Simulation summary

crystal & space group & case & functional & solution energy of Ni on the Al site [eV] & Al-site substitutional solution enthalpy of Ni at solute saturation [eV] & Ni_Al defect relaxation volume ΔV$_{rel}$ [Å^3] \\
\hline
Ni3Sn-type AlLa$_{3}$ & P6$_{3}$/mmc & isolated Ni solute atom & r²SCAN & 0.38 & 1.04 & -7.0 \\